Q: What does GGA-PBE give for Nb₂HfBa₃O₉ (space group No. 123)?
A: The cell volume (15 atoms) is 213.5 Å³ and the volume per atom is 14.23 Å³.

Task: estimate the r²SCAN result for GaGeCN (space group No. 160).
Answer: cell volume (hexagonal axes, Z = 3) 139.9 Å³ and volume per atom 11.66 Å³

Task: estimate the HSE result for MoIn₂O₆ (space group No. 136).
Answer: cell volume (Z = 2) 219.6 Å³ and volume per atom 12.20 Å³

Task: estimate the HSEsol result for Cu₄AuSb (space group No. 216).
Answer: cell volume (Z = 4) 339.6 Å³

Task: estimate the r²SCAN+rVV10 result for AuFr₃Po (space group No. 176).
Answer: cell volume (10 atoms) 497.3 Å³

Q: What does rev-vdW-DF2 give for ZrSSe (space group No. 156)?
A: The cell volume (Z = 1) is 71.81 Å³.

Task: estimate the HSE result for PbCd₃Se₄ (space group No. 221).
Answer: cell volume 196.5 Å³, number of atoms in the cell 8 and volume per atom 24.57 Å³

Q: What does r²SCAN give for Mg₃Sr₄ (space group No. 191)?
A: The cell volume is 280.5 Å³ and the number of atoms in the cell is 7.

Q: What does GGA-PBEsol give for V2TaNbN4 (space group P3m1)?
A: The cell volume is 92.25 Å³ and the number of formula units Z is 1.

Q: What does PET-OMat-S (machine-learned potential) give for Sn₃Fe₆SiGe₂ (space group No. 156)?
A: The cell volume (Z = 1) is 191.7 Å³.

Q: What does HSE give for Cd₃MgSe₄ (space group No. 215)?
A: The cell volume is 226.1 Å³, the number of formula units Z is 1 and the volume per atom is 28.26 Å³.

Task: estimate the GGA-PBEsol result for Li₆SrF₈ (space group No. 148).
Answer: cell volume (hexagonal axes, 45 atoms) 474.8 Å³ and volume per atom 10.55 Å³

Task: estimate the r²SCAN result for LiAl(SeO4)2 (space group C2/m).
Answer: cell volume (Z = 2) 277.4 Å³

Task: estimate the r²SCAN+rVV10 result for C₁₃H₉N₅O₂ (space group No. 2).
Answer: cell volume 552.7 Å³ and number of atoms in the cell 58

Task: estimate the r²SCAN result for TaAs₂ (space group No. 12).
Answer: cell volume (12 atoms) 217.0 Å³

Q: What does PET-OMat-S (machine-learned potential) give for Ni₅Ti (space group No. 194)?
A: The cell volume is 282.3 Å³, the number of atoms in the cell is 24 and the volume per atom is 11.76 Å³.

Q: What does r²SCAN+U give for FeMn₂₃O₃₂ (space group No. 2)?
A: The cell volume is 632.2 Å³, the number of formula units Z is 1 and the volume per atom is 11.29 Å³.

Task: estimate the r²SCAN result for ZrSr₃Se₅ (space group No. 12).
Answer: cell volume 2303 Å³ and number of atoms in the cell 72

Task: estimate the r²SCAN result for Ti₂ZrScP₂ (space group No. 107).
Answer: cell volume 198.6 Å³ and number of formula units Z 2

Q: What does r²SCAN give for AlFeMn (space group No. 194)?
A: The cell volume (6 atoms) is 80.10 Å³ and the volume per atom is 13.35 Å³.

Task: estimate the HSE12s result for ZnAg₂GeS₃Se (space group No. 8).
Answer: cell volume (Z = 2) 361.0 Å³ and volume per atom 22.56 Å³

Task: estimate the HISS result for AlGa₂AuIr₂Ti₃ (space group No. 38).
Answer: cell volume (18 atoms) 272.9 Å³

Q: What does r²SCANh give for HgAg₄₈S₂₃ (space group No. 38)?
A: The cell volume is 2994 Å³ and the number of atoms in the cell is 144.

Q: What does GGA-PBEsol give for Co₄VTi (space group No. 216)?
A: The cell volume is 272.7 Å³ and the number of formula units Z is 4.